Computed values

We ran r2SCAN+U and HSE06 on Co2GeO3 (space group P-1) and found that its ωLO,max is 705 cm-1.
When ordered Ba0.5Ca0.5Se (space group R-3m) is calculated with r2SCAN and r2SCAN+rVV10, the ωLO,max is 243 cm-1.
We ran r2SCAN and HSE06 on Gd3CuGeS7 (space group P63) and found that its ωLO,max is 440 cm-1.
We ran r2SCAN and r2SCAN+rVV10 on Hf2Se3S (space group P-3m1) and found that its ωLO,max is 297 cm-1.
When Nd(HF)(BF4)2F (space group P21/m) is calculated with r2SCAN, the ωLO,max is 3339 cm-1.
When O8Pt3Sr2 (space group R-3m) is calculated with r2SCAN, the ωLO,max is 658 cm-1.
We ran r2SCAN on KNaReH9 (space group Pnma) and found that its ωLO,max is 2095 cm-1.
We ran r2SCAN on coesite (silicon(IV) oxide) (space group C2/c) and found that its ωLO,max is 1264 cm-1.
When Cu2F2SSeSr2 (space group P4mm) is calculated with r2SCAN, the ωLO,max is 391 cm-1.
We ran r2SCAN on kesterite Ag2GeSe4Zn and found that its ωLO,max is 273 cm-1.
We ran r2SCAN and r2SCAN+rVV10 on F5N2Sb (space group Immm) and found that its ωLO,max is 739 cm-1.
We ran r2SCAN on wolframite-type scandium orthotantalate (space group P2/c) and found that its ωLO,max is 835 cm-1.
We ran r2SCAN on La2MgTiO6 (space group P21/c) and found that its ωLO,max is 682 cm-1.
When Ba2Cu2F2SSe (space group P4mm) is calculated with r2SCAN, the ωLO,max is 365 cm-1.
When Ag2CaCoF6 (space group P21/c) is calculated with r2SCAN+U and HSE06, the ωLO,max is 487 cm-1.
We ran r2SCAN on Ba2BiLaO6 (space group R-3) and found that its ωLO,max is 614 cm-1.
We ran r2SCAN+U and HSE06 on FeGeO6Sb (space group P42nm) and found that its ωLO,max is 784 cm-1.
We ran r2SCAN+U+rVV10 and HSE06 on RbMnBr3 (rubidium manganese tribromide) (space group P63cm) and found that its ωLO,max is 218 cm-1.
When AgNi2O6Ru (space group R3) is calculated with r2SCAN+U and HSE06, the ωLO,max is 631 cm-1.
We ran r2SCAN+U and HSE06 on FMgMn5O7 (space group R3m) and found that its ωLO,max is 663 cm-1.
When LiSe2Y (space group R-3m) is calculated with r2SCAN, the ωLO,max is 313 cm-1.
We ran r2SCAN on Cu2O (space group Pn-3m) and found that its ωLO,max is 670 cm-1.
When AgO8S2V (space group R-3) is calculated with r2SCAN+U and HSE06, the ωLO,max is 1267 cm-1.
When Cd2Sb2O7 (space group Imma) is calculated with r2SCAN, the ωLO,max is 838 cm-1.